formula, symmetry, method, result
rhombohedral Sc₂In₂AlN₅, R3m, r2SCAN, "unit cell volume (hexagonal axes, 30 atoms) 338.0 Å³; volume per atom 11.27 Å³"
rhombohedral HfSe₂, R3̄m, HSE06+D3(BJ), "unit cell volume (hexagonal axes, 9 atoms) 216.8 Å³; volume per atom 24.09 Å³"
orthorhombic Na₃AlP₂, Ibam, PBE, unit cell volume (24 atoms) 548.6 Å³
hexagonal Tl₃AsO₄, P6₃, r²SCAN+rVV10, unit cell volume 314.7 Å³; number of atoms in the cell 16; volume per atom 19.67 Å³
trigonal ZrSeTe, P3m1, optB88-vdW, unit cell volume (Z = 1) 86.81 Å³; volume per atom 28.94 Å³
CaTa2O6, Pm-3, r2SCAN, unit cell volume 471.2 Å³; number of formula units Z 4
tetragonal LaCoCuP₂, I4̄m2, r2SCAN, unit cell volume (Z = 2) 167.4 Å³
RhB, P63/mmc, PBE, unit cell volume 40.96 Å³; number of formula units Z 2
monoclinic LaNi₂Au₃Sb₄, Pm, r²SCAN+rVV10, unit cell volume 212.0 Å³; number of atoms in the cell 10
monoclinic KCr₃O₈, C2/m, PBEsol, unit cell volume (24 atoms) 354.5 Å³
orthorhombic LiMgMn₂S₄, Pmn2₁, r2SCAN, unit cell volume (16 atoms) 337.6 Å³
Rb6FeSb3, P21/m, PBE, unit cell volume (Z = 2) 826.6 Å³; volume per atom 41.33 Å³
orthorhombic Ti₃Ga₅, Pmmm, HSE06, unit cell volume 124.0 Å³; number of atoms in the cell 8
LiNpF6, C2/m, r²SCAN+U, unit cell volume (16 atoms) 247.2 Å³; volume per atom 15.45 Å³
orthorhombic RuOs, Pmma, r2SCAN, unit cell volume (4 atoms) 54.96 Å³
Heusler Pd₂HfGa, -, "PET-OMat (a learned potential that was trained on PBE), at its own relaxed structure and not DFT's", unit cell volume 265.1 Å³; number of formula units Z 4
orthorhombic ScB₇N₈, Amm2, rev-vdW-DF2, unit cell volume (32 atoms) 307.0 Å³
YHfGa3, Cmcm, r2SCAN, unit cell volume 395.2 Å³; number of atoms in the cell 20
tetragonal YNi₂Ge₂, I4/mmm, PBE, unit cell volume (10 atoms) 162.6 Å³; volume per atom 16.26 Å³
monoclinic Sb₄Se₄I₃Cl, Cm, rVV10, unit cell volume 785.4 Å³; number of formula units Z 2
Rb2AgP, Cmcm, PBEsol, unit cell volume 482.7 Å³; number of formula units Z 4
CaHfN2, I41/amd, PET-OMAD-S (machine-learned potential), unit cell volume 201.5 Å³; number of formula units Z 4
tetragonal Cs₂CaSiTe₄, I4̄2m, r²SCAN+rVV10, unit cell volume 629.1 Å³; number of atoms in the cell 16
hexagonal MoHfS₄, P6̄m2, PBE+D3(BJ), unit cell volume (6 atoms) 115.1 Å³; volume per atom 19.18 Å³
rocksalt YS, -, PBE, unit cell volume 168.8 Å³; number of atoms in the cell 8
triclinic NbTeF₂, P1̄, r²SCAN+rVV10, unit cell volume (64 atoms) 1196 Å³
Hg3NbF6, P-31m, r²SCAN+rVV10, unit cell volume 163.7 Å³; number of formula units Z 1
orthorhombic Sr₃SiO, Imma, r2SCAN, unit cell volume (20 atoms) 511.6 Å³
monoclinic Ba₂Ni₂Si₃Ge, Pm, HSE06, unit cell volume 165.2 Å³; number of formula units Z 1
monoclinic KCu₃P₃O₈F₆, C2/c, r²SCAN+U+rVV10, unit cell volume (Z = 4) 1060 Å³
cubic perovskite CsMgF₃, -, PBE, unit cell volume (Z = 1) 76.80 Å³
hexagonal Ti₄GeAsN₂, P6̄m2, r2SCAN, unit cell volume 102.6 Å³; number of formula units Z 1